Calculated properties

crystal	symmetry	system	functional	remark	result
CsTeSe3	P21/c, #14	-	HSE06	-	calculated smallest valence-to-conduction band separation at the same k-point 1.62 eV; calculated band gap including spin-orbit coupling 1.27 eV; calculated minimum direct band gap with spin-orbit coupling 1.48 eV
zincblende MgS	-	-	r2SCAN	-	calculated smallest valence-to-conduction band separation at the same k-point 4.14 eV
PbAtF	P4/nmm	-	HSE06	-	calculated smallest valence-to-conduction band separation at the same k-point 2.24 eV; calculated band gap including spin-orbit coupling 1.28 eV; calculated minimum direct band gap with spin-orbit coupling 1.28 eV
PmPuBr5	P21/m, #11	-	HSE06	4f levels left out	calculated smallest valence-to-conduction band separation at the same k-point 0.61 eV
CoAl2Cl8	C2/c, #15	-	HSE06	-	calculated smallest valence-to-conduction band separation at the same k-point 4.31 eV
Sr6La4Zn3Ru2O20	P1, #1	-	HSE06	-	calculated smallest valence-to-conduction band separation at the same k-point 2.07 eV
PbPo	Fm-3m, #225	-	HSE06	-	calculated smallest valence-to-conduction band separation at the same k-point 0.70 eV; calculated band gap including spin-orbit coupling 0.00 eV
Mg4Mn9O13	R3m, #160	-	r2SCAN+U	-	calculated smallest valence-to-conduction band separation at the same k-point 2.43 eV
BeB2C2	Pmc21	-	HSE06	-	calculated smallest valence-to-conduction band separation at the same k-point 1.90 eV
KCd(NO2)3	R3, #146	-	HSE06	-	calculated smallest valence-to-conduction band separation at the same k-point 4.14 eV; calculated band gap including spin-orbit coupling 4.14 eV
ordered Ga0.5Al0.5N	Pna21, #33	-	HSE06	-	calculated smallest valence-to-conduction band separation at the same k-point 4.40 eV; mass density 4.76 g/cc; energy relative to competing phases 2 meV atom⁻¹
TiWO5	Amm2, #38	spin polarization neglected	HSE06	-	calculated smallest valence-to-conduction band separation at the same k-point 1.20 eV; mass density 5.78 g/cc
C10H21NO7Zn	P-1, #2	-	HSE06	-	calculated smallest valence-to-conduction band separation at the same k-point 6.66 eV; calculated band gap including spin-orbit coupling 6.58 eV
GaCmO3	Pnma, #62	-	HSE06	-	calculated smallest valence-to-conduction band separation at the same k-point 4.94 eV; calculated band gap including spin-orbit coupling 4.37 eV
SrY3HfN5	P21/m	-	r2SCAN+rVV10	-	calculated smallest valence-to-conduction band separation at the same k-point 0.52 eV
MgCoMnF6	P-31c, #163	-	r2SCAN+U	-	calculated smallest valence-to-conduction band separation at the same k-point 3.64 eV
C2H6CuISe	P21/c, #14	-	HSE06	-	calculated smallest valence-to-conduction band separation at the same k-point 3.98 eV; calculated band gap including spin-orbit coupling 3.73 eV; calculated minimum direct band gap with spin-orbit coupling 3.84 eV
TlAg(BF4)2	R-3, #148	-	r2SCAN	-	calculated smallest valence-to-conduction band separation at the same k-point 4.27 eV; calculated band gap including spin-orbit coupling 4.07 eV
BaHfV2O8	P-3m1, #164	-	HSE06	-	calculated smallest valence-to-conduction band separation at the same k-point 4.69 eV; calculated band gap including spin-orbit coupling 4.65 eV; calculated minimum direct band gap with spin-orbit coupling 4.65 eV
NaAu(SO4)2	P21/c	-	HSE06	-	calculated smallest valence-to-conduction band separation at the same k-point 3.53 eV; calculated band gap including spin-orbit coupling 3.58 eV; calculated minimum direct band gap with spin-orbit coupling 3.59 eV
InGeS3	C2/m	-	HSE06	-	calculated smallest valence-to-conduction band separation at the same k-point 1.71 eV; calculated band gap including spin-orbit coupling 1.41 eV
C17H15BrO	P21, #4	-	r2SCAN+rVV10	-	calculated smallest valence-to-conduction band separation at the same k-point 3.35 eV
KCeVWO6	Cm, #8	-	HSE06	-	calculated smallest valence-to-conduction band separation at the same k-point 1.43 eV
BaGa12O19	P63mc, #186	-	HSE06	-	calculated smallest valence-to-conduction band separation at the same k-point 4.11 eV; calculated band gap including spin-orbit coupling 4.09 eV
CuCd3AlTe5	C2221, #20	-	HSE06	-	calculated smallest valence-to-conduction band separation at the same k-point 1.74 eV
SrHgAs2O7	P-1, #2	-	HSE06	-	calculated smallest valence-to-conduction band separation at the same k-point 3.26 eV; calculated band gap including spin-orbit coupling 3.15 eV; calculated minimum direct band gap with spin-orbit coupling 3.21 eV
ZrTeS4	C2/m, #12	-	HSE06	-	calculated smallest valence-to-conduction band separation at the same k-point 1.41 eV; calculated band gap including spin-orbit coupling 1.29 eV; calculated minimum direct band gap with spin-orbit coupling 1.29 eV
RbBeCrS3	Cmcm	-	r2SCAN	-	calculated smallest valence-to-conduction band separation at the same k-point 1.72 eV
YbGa2N2	P63/mmc	-	HSE06	-	calculated smallest valence-to-conduction band separation at the same k-point 0.85 eV; calculated band gap including spin-orbit coupling 0.41 eV
ordered Mg0.75Zn0.25S	Pm-3m, #221	-	HSE06	-	calculated smallest valence-to-conduction band separation at the same k-point 1.40 eV
CaSe2O6	P21/c	-	HSE06	-	calculated smallest valence-to-conduction band separation at the same k-point 5.27 eV; calculated band gap including spin-orbit coupling 5.06 eV
K2SeI6	I4/m, #87	-	HSE06	-	calculated smallest valence-to-conduction band separation at the same k-point 1.90 eV; calculated band gap including spin-orbit coupling 1.62 eV